Calculated properties

Within DFT-r2SCAN, GaPd₅ (Cmmm, #65) is found to have a formation energy per atom of -0.33 eV atom⁻¹.
Experiment gives CdSe (α (hexagonal), P63mc) a formation enthalpy of -136 kJ/mol (298 K). Within r²SCAN+rVV10, zinc-blende cadmium selenide (F-43m, #216) is found to have a formation energy per atom of -0.73 eV atom⁻¹.
Ti₂Ce₂SiO₉ (C2/m, #12) was studied in r²SCAN+U, where its formation energy per atom equals -3.54 eV atom⁻¹.
Zn₂Pt (P-3m1, #164) was studied in RPA@PBEsol (remark: doubtful: it includes the strain energy of another functional's geometry), where its formation energy per atom equals -0.27 eV atom⁻¹.
KSbS₂O₈ (P2₁/c, #14) was studied in DFT-r2SCAN, where its formation energy per atom equals -1.61 eV atom⁻¹.
Within DFT-r2SCAN, PtRhFeW (I-4m2, #119) is found to have a formation energy per atom of -0.24 eV atom⁻¹.
Within r²SCAN+rVV10, Ga₃In₈AuCs₈ (R-3c, #167) is found to have a formation energy per atom of -0.28 eV atom⁻¹.
WHf₃N₆ (Ia-3, #206) was studied in DFT-r2SCAN, where its formation energy per atom equals -1.44 eV atom⁻¹.
Within DFT-r2SCAN, ZnAg₄F₇ (C2/m, #12) is found to have a formation energy per atom of -1.52 eV atom⁻¹.
Pt5Ag (P4/mmm) was studied in DFT-r2SCAN, where its formation energy per atom equals 0.01 eV atom⁻¹.
CuPdLa (P-6m2, #187) was studied in DFT-r2SCAN, where its formation energy per atom equals -0.56 eV atom⁻¹.
In the lab, NiO (Fm-3m) shows a formation enthalpy of -240 kJ/mol (cubic, 298 K). Within DFT-r2SCAN, rock-salt nickel oxide is found to have a formation energy per atom of -1.17 eV atom⁻¹.